First-principles data

compound & symmetry & theory & result \\
\hline
CaNi2Si2 & I4/mmm & PET-OMat-S (machine-learned potential) & volume of the unit cell 153.2 Å³; number of formula units Z 2 \\
SnSTe & No. 216 & PET-MAD-S 1.6 (machine-learned potential) & unit cell volume 1399 Å³; number of atoms in the cell 48; volume per atom 29.15 Å³ \\
Cd8Se7S & No. 216 & r2SCAN+rVV10 & conventional cell volume 1789 Å³; number of formula units Z 4; volume per atom 27.95 Å³ \\
Fe3B2 & No. 71 & MACE-MPA-0 (machine-learned potential) & conventional cell volume 87.57 Å³; number of formula units Z 2; volume per atom 8.757 Å³ \\
Ga2PAs & No. 156 & PBEsol & unit-cell volume 85.30 Å³; number of formula units Z 1; volume per atom 21.32 Å³ \\
Cs2GeCl2At2 & I4/mmm & PBEsol & cell volume V (Z = 2) 539.0 Å³; volume per atom 38.50 Å³ \\
CaBa3Te4 & No. 65 & r2SCAN+D3(BJ) & cell volume V 646.5 Å³; number of formula units Z 2; volume per atom 40.41 Å³ \\
CrMnKO4F & No. 33 & r2SCAN & unit cell volume 993.3 Å³; number of atoms in the cell 64 \\
MgTl2F4 & No. 139 & LDA & volume of the conventional unit cell 215.5 Å³; number of atoms in the cell 14; volume per atom 15.40 Å³ \\
Po4O4(SeO3)(TeO3)3 & P1 & r2SCAN+rVV10 & conventional cell volume (Z = 1) 357.8 Å³ \\
beta-plumbous oxide & - & PBE+D3(BJ) & volume of the conventional unit cell 155.5 Å³; number of formula units Z 4; volume per atom 19.44 Å³ \\
InFeCa & No. 62 & r2SCAN & unit cell volume (Z = 4) 280.3 Å³; volume per atom 23.36 Å³ \\
ordered Na0.5Li0.5SbF6 & No. 166 & PBEsol & conventional cell volume (hexagonal axes) 801.5 Å³; number of atoms in the cell 48 \\
PS2 & No. 164 & r2SCAN+D3(BJ) & conventional cell volume 53.25 Å³; number of atoms in the cell 3 \\
ordered CsW1.5Mo1.5Se3 & No. 174 & r2SCAN+rVV10 & unit cell volume 356.2 Å³; number of atoms in the cell 14 \\
VSi & No. 198 & LDA & cell volume (Z = 4) 101.8 Å³ \\